DFT results

beta-lithium orthotantalate, W replacing Ta by r2SCAN with HSE06 band edges => unpaired-spin count for q = +1 0.00, unpaired-spin count for q = 0 1, unpaired-spin count for q = -1 0.00, unpaired-spin count for q = -2 1, unpaired-spin count for q = -3 0.00
BaHI3O9 [P21/c], O vacancy, site 4e at 0.23 0.63 0.49 by r2SCAN with HSE06 band edges (remark: further charges may be stable) => unpaired-spin count for q = +2 0.00, unpaired-spin count for q = +1 1, unpaired-spin count for q = 0 0.00
Ba2In2O5 (barium indate) [Ima2], K replacing Ba by r2SCAN with HSE06 band edges (remark: further charges may be stable) => unpaired-spin count for q = 0 1, unpaired-spin count for q = -1 0.00
Y6WO12 [R-3], N replacing O, site 18f at 0.04 0.18 0.89 by r2SCAN with HSE06 band edges => unpaired-spin count for q = +3 0.00, unpaired-spin count for q = +2 1, unpaired-spin count for q = +1 0.00, unpaired-spin count for q = -1 0.00
M'-YTaO4 [P2/c], interstitial O by r2SCAN with HSE06 band edges => unpaired-spin count for q = +2 0.00, unpaired-spin count for q = +1 1, unpaired-spin count for q = 0 0.00, unpaired-spin count for q = -2 0.00
Ca2GeSiN4 [I-4], Si vacancy by r2SCAN with HSE06 band edges => unpaired-spin count for q = +4 0.00, unpaired-spin count for q = +3 1, unpaired-spin count for q = +2 0.00, unpaired-spin count for q = +1 1, unpaired-spin count for q = 0 0.00, unpaired-spin count for q = -1 1
SrZr4(AsO4)6 [R-3], N replacing O, site 18f at 0.01 0.18 0.09 by r2SCAN with HSE06 band edges => unpaired-spin count for q = +1 2, unpaired-spin count for q = 0 1, unpaired-spin count for q = -1 0.00
SrMg3TiN4 [I41/a], C replacing N, site 16f at 0.08 0.08 0.69 by r2SCAN with HSE06 band edges => unpaired-spin count for q = +1 2, unpaired-spin count for q = 0 1, unpaired-spin count for q = -1 0.00
AgBiP2S6 [P-1], Bi vacancy by r2SCAN+rVV10 with HSE06 band edges (remark: further charges may be stable) => unpaired-spin count for q = +1 0.00, unpaired-spin count for q = -1 0.00, unpaired-spin count for q = -2 1, unpaired-spin count for q = -3 0.00
Hf7ZrO16 [P1], Cr replacing Hf, site 1a at 0.53 0.03 0.56 by r2SCAN with HSE06 band edges => unpaired-spin count for q = -4 4
Zn(NH3)CO3 [Pna21], N vacancy by r2SCAN+rVV10 with HSE06 band edges => unpaired-spin count for q = +1 0.00, unpaired-spin count for q = 0 1
Rb2TbScTe4 [P2/m], Te vacancy, site 2n at 0.28 0.5 0.31 by r2SCAN+rVV10 with HSE06 band edges (remark: further charges may be stable) => unpaired-spin count for q = +2 0.00, unpaired-spin count for q = +1 1
KAgO [I4/mmm], Cd on Ag's site by r2SCAN with HSE06 band edges => unpaired-spin count for q = +1 0.00, unpaired-spin count for q = 0 1, unpaired-spin count for q = -1 0.00
CaSnO3 (calcium stannate) [R-3], F replacing O by r2SCAN with HSE06 band edges (remark: further charges may be stable) => unpaired-spin count for q = +1 0.00, unpaired-spin count for q = 0 1
orthorhombic scandium molybdate, Cl replacing O, site 8d at 0.17 0.36 0.2 by r2SCAN with HSE06 band edges (remark: further charges may be stable) => unpaired-spin count for q = +1 0.00, unpaired-spin count for q = 0 1
Ag2MgSnS4 [P-42m], H in an interstitial position by r2SCAN with HSE06 band edges (remark: further charges may be stable) => unpaired-spin count for q = +1 0.00, unpaired-spin count for q = 0 1
BaBe2Si2O7 [Pmn21], Be vacancy by r2SCAN with HSE06 band edges (remark: further charges may be stable) => unpaired-spin count for q = +3 1, unpaired-spin count for q = +2 0.00, unpaired-spin count for q = 0 0.00, unpaired-spin count for q = -1 1, unpaired-spin count for q = -2 0.00
dolomite CaMg(CO3)2 [R-3], La on Ca's site by r2SCAN with HSE06 band edges => unpaired-spin count for q = +1 0.00, unpaired-spin count for q = 0 1, unpaired-spin count for q = -1 0.00
Mg4CdS5 [I-4m2], antisite Mg on the Cd sublattice by r2SCAN with HSE06 band edges => unpaired-spin count for q = +1 1, unpaired-spin count for q = 0 0.00
Y2(CN2)3 (yttrium carbodiimide) [C2/m], P replacing N, site 4i at 0.01 0 0.24 by r2SCAN with HSE06 band edges (remark: further charges may be stable) => unpaired-spin count for q = +4 0.00, unpaired-spin count for q = +2 0.00, unpaired-spin count for q = +1 1, unpaired-spin count for q = 0 0.00
H-lanthanum borate [P21/m], O vacancy, site 2e at 0.83 0.25 0.88 by r2SCAN with HSE06 band edges => unpaired-spin count for q = +2 0.00, unpaired-spin count for q = 0 0.00, unpaired-spin count for q = -1 1, unpaired-spin count for q = -2 0.00
SrO3 [Aea2], N replacing O, site 4a at 0 0 0.47 by r2SCAN with HSE06 band edges => unpaired-spin count for q = +1 0.00, unpaired-spin count for q = 0 1, unpaired-spin count for q = -1 0.00
BiCoSe [P213], Co vacancy by r2SCAN with HSE06 band edges (remark: further charges may be stable) => unpaired-spin count for q = -1 2
CuAsO4 [C2/m], Cu vacancy by r2SCAN+rVV10 with HSE06 band edges => unpaired-spin count for q = +3 0.00, unpaired-spin count for q = +2 1, unpaired-spin count for q = 0 1, unpaired-spin count for q = -2 1, unpaired-spin count for q = -3 0.00